Calculated properties

r²SCAN gives Sc₂MgIr₂ (space group Immm) a shear modulus μ of 27.3 GPa, an elastic modulus (E) of 76.5 GPa, a Poisson's ratio ν of 0.40, a mass per unit volume of 9.08 g/cm³, a modulus of hydrostatic compression of 126 GPa and a universal anisotropy of 8.0.
r2SCAN with HSE06 band edges predicts that interstitial Cu in Cu10Te4S13 (space group Cm) has an unpaired electron number in the q = +1 state of 0.00, an unpaired electron number in the q = 0 state of 1 and an unpaired electron number in the q = -1 state of 0.00.
PBEsol gives K₂ScCl₅ (space group P4/mmm) a lowest optical-branch frequency at the BZ center (negative for an imaginary mode) of -35.43 cm-1, an average electronic part of the relative permittivity of 2.705, an orientationally averaged refractive index in the long-wavelength limit of 1.645 and a refractive index difference ne − no of 0.042.
r²SCAN gives LaCrO₄F (space group C2/m) a distance to the convex hull of 11 meV atom⁻¹, a cohesion energy of 5.68 eV/atom and a mass per unit volume of 3.78 g/cm³.
r²SCAN predicts that Sr₂SnGe₂ (space group Cmmm) has a 450 nm reflectance of 43 %, a 550 nm reflectance of 39 %, a 633 nm reflectance of 40 % and a 650 nm reflectance of 40 %.
r²SCAN predicts that GdNbSiN₄ (space group Fddd) has a volume per atom of 13.2 Å3/atom.
PET-MAD-S 1.6 (machine-learned potential) predicts that SrLa₂Zn₃ (space group P4/mmm) has a lowest optical-branch frequency at the BZ center (negative for an imaginary mode) of 47.37 cm-1.
HSE06 gives interstitial H in La2SiO5 (space group C2/c) a (-1/+1) level relative to the valence band maximum of 3.57 eV and a (-1/+1) level's depth below the conduction band minimum of 2.00 eV.
HSE06 gives BaReF₈ (space group P4/nmm) a maximum absolute site-projected moment within Re spheres of 0.51 μ_B.
r²SCAN gives Ni₈Zn₂As (space group Immm) a size of the As NMR quadrupolar coupling CQ of 79.1 MHz and a highest-frequency As NQR line of 39.5 MHz.
r²SCAN gives a rhodium dopant on a palladium site (site 2 of 2) in D022 Pd₃In (on 1 of 24 sublattice sites) an energy of substitution of 0.79 eV.
r²SCAN gives MgZr₄O₉ (space group C2/m) (T = 600 K) a wavenumber below which vibrational modes carry 50% of the heat current of 94 cm-1 and a wavenumber below which vibrational modes carry 90% of the heat current of 219 cm-1.
r²SCAN gives Sc₃ZrO(110) surface (space group Cm) (outermost layer 2 Sc, subsurface O) a workfunction of 3.04 eV.
PET-MAD-S 1.6 (machine-learned potential) gives In₂GeSTe₂ (space group P3m1) a lowest optical-branch frequency at the BZ center (negative for an imaginary mode) of 44.25 cm-1.
r²SCAN predicts that interstitial potassium diffusion in cuprite cuprous oxide (+1 charge state) has an energy barrier for three-dimensional migration of 0.28 eV.
r2SCAN+rVV10 predicts that amorphous NbTiOx (Nb:Ti = 58:42) (remark: a learned potential made the glass) has a mass density ρm of 4.178 g/cm³, an elastic modulus (E) of 80.702 GPa, an average cation coordination number of 5.565, a mean nearest-neighbour bond distance of 1.946 Å and a ΔEf of -3.008 eV/atom.